SrPbSn2O6 in #132 by MACE-MPA-0 (machine-learned potential) → cell volume 276.2 Å³, number of atoms in the cell 20
C18H10I2O2S2 in P21/c by r2SCAN+D3(BJ)-ATM → unit cell volume (68 atoms) 881.9 Å³
CrIr3Rh2 in #38 by r2SCAN meta-GGA → conventional cell volume (12 atoms) 163.6 Å³, volume per atom 13.63 Å³
Ti2MoCu in #123 by r2SCAN meta-GGA → conventional cell volume 60.28 Å³, number of atoms in the cell 4